formula & symmetry & system & method & remark & formation energy [eV per atom] & measured \\
\hline
lithium lead cadmium bromide Li2PbCdBr6 & No. 146 & - & r²SCAN+rVV10 & - & -1.29 & - \\
Sr-Ag-Zn compound Sr2Ag5Zn5 & No. 47 & - & r2SCAN meta-GGA & - & -0.21 & - \\
Zn-In compound Zn3In5 & No. 2 & - & r2SCAN meta-GGA & - & 0.06 & - \\
Ta-W-Ni compound TaWNi & No. 46 & - & r2SCAN meta-GGA & - & -0.09 & - \\
Mg-Cu-Zn compound MgCu6Zn6 & No. 71 & - & r2SCAN meta-GGA & - & -0.10 & - \\
lanthanum silicide La2Si3 & No. 69 & - & r2SCAN meta-GGA & - & -0.76 & - \\
magnesium nickel oxide Mg6NiO8 & No. 225 & - & r²SCAN+U & - & -2.63 & - \\
Ag-In-Bi compound AgInBi2 & No. 123 & - & r²SCAN+rVV10 & - & 0.12 & - \\
SnNH3ICl & No. 1 & - & r²SCAN+rVV10 & - & -0.63 & - \\
sodium beryllium phosphide NaBeP & No. 129 & - & r2SCAN meta-GGA & - & -0.56 & - \\
Ru-Mo-Al compound RuMo2Al & No. 40 & - & r2SCAN meta-GGA & - & -0.23 & - \\
magnesium mercury telluride Mg3HgTe4 & No. 215 & - & PET-OMat-S (machine-learned potential) & - & -0.69 & - \\
niobium tungsten nickel germanide NbWNi2Ge2 & No. 31 & - & r2SCAN meta-GGA & - & -0.28 & - \\
neodymium nickel cobalt oxide Nd2NiCoO6 & No. 14 & - & r2SCAN meta-GGA & - & -2.50 & - \\
magnesium platinum copper boride Mg2Pt4Cu2B & No. 139 & - & r2SCAN meta-GGA & - & -0.60 & - \\
W-Ru-Ir compound WRuIr2 & No. 119 & - & PET-OMat-S (machine-learned potential) & - & -0.19 & - \\
C10H16Cl4Se & No. 15 & - & r²SCAN+rVV10 & - & -0.20 & - \\
Re2Mo2SSe7 & No. 8 & - & rev-vdW-DF2 & - & -0.47 & - \\
Sr2VB2O6 & No. 166 & - & r²SCAN+U & - & -2.93 & - \\
VSn3S7Te & No. 156 & - & PET-OMat-S (machine-learned potential) & doubtful: it includes the strain energy of another functional's geometry & -0.41 & - \\
Zr-Fe-Al compound ZrFe4Al & No. 216 & - & r2SCAN meta-GGA & - & -0.19 & - \\
CdCl2-type NiI2 & - & - & r²SCAN, corrected for spin-orbit coupling & - & -0.33 & formation enthalpy -22.4 kcal/mol (298 K) \\
barium lead oxide BaPbO3 & No. 12 & - & r²SCAN+rVV10 & - & -1.87 & - \\
GaZn2NO2 & No. 36 & - & HSE06 hybrid DFT & - & -1.20 & - \\
iridium palladium gold antimonide IrPd8Au3Sb12 & No. 162 & - & r2SCAN meta-GGA & - & -0.30 & - \\
zirconium tin selenide ZrSn2Se6 & No. 139 & - & r²SCAN+rVV10 & - & -0.56 & - \\
BiLuSrBaO6 & No. 4 & - & r2SCAN meta-GGA & - & -2.66 & - \\
TaTiSi3C5 & No. 156 & - & DFT (PBEsol) & - & -0.03 & - \\
TiYNO2 & No. 24 & - & r²SCAN+D3(BJ) & - & -3.02 & - \\
CaCu0.75Au0.25In2 & No. 63 & random solid solution & r2SCAN meta-GGA & - & -0.46 & - \\
Ca2MgHf9N3 & P-3m1 & - & SevenNet-0 (machine-learned potential) & - & -0.68 & - \\
LiTi2S3Cl3 & P-31m & - & rev-vdW-DF2 & - & -1.62 & - \\